Simulation summary

* 4H polytype of SiC containing 10^18.9 Al dopant atoms/cm³ after growth at 1800 °C with anion share 1: VASP (PBEsol) log10 of the holes per cm³ 18.16, log10 of the solubility per cm³ 20.32, supersaturation -1.02 eV